Calculated properties

* Pnma BaCl2(001) on Pm-3m SrTiO3(100): r²SCAN+rVV10 W_sep 0.784 J/m^2, shortest interatomic distance across the interface 2.45 Å, interface dipole (ID) -0.213 eV
* I4/mcm Nb5Si3(101) on Cmcm Ta3N5(001): r²SCAN+rVV10 (remark: this method failed a lab check: work of separation) W_sep 3.26 J/m^2
* PbTi3O7(001) on a BeS(111)B substrate: r²SCAN+rVV10 W_sep 1.23 J/m^2, shortest interatomic distance across the interface 1.54 Å, interface dipole (ID) -2.09 eV
* Li(100) on a NbAs(103) substrate, lattice match 4: r²SCAN+rVV10 W_sep 1.87 J/m^2, shortest interatomic distance across the interface 2.43 Å, V_CPD -1.85 eV
* AgSbF6(110) on a Si(110) substrate: r²SCAN+rVV10 W_sep 1.77 J/m^2, shortest interatomic distance across the interface 1.62 Å, interface dipole (ID) 2.26 eV
* PtTe(0001) on a monoclinic HfO2(10-1) substrate: r²SCAN+rVV10 (remark: this method failed a lab check: work of separation) W_sep 0.50 J/m^2
* Fd-3m Si(100) on I41/amd In2S3(001): r²SCAN+rVV10 W_sep 1.29 J/m^2, shortest interatomic distance across the interface 2.15 Å, interface dipole (ID) 0.183 eV
* hexagonal MoTe2(0001) on a ZrGeO4(112) substrate: r²SCAN+rVV10 W_sep 0.451 J/m^2, shortest interatomic distance across the interface 3.11 Å, interface dipole (ID) -0.440 eV
* In2Ge2O7(010) on a RbLaSe2(0001) substrate: r²SCAN+rVV10 W_sep 0.739 J/m^2, shortest interatomic distance across the interface 2.68 Å, interface dipole (ID) 3.94 eV
* P-421m BaTe3(100) on R-3m Bi2Te3(0001): r²SCAN+rVV10 W_sep 0.28 J/m^2, shortest interatomic distance across the interface 3.39 Å, interface dipole (ID) 0.13 eV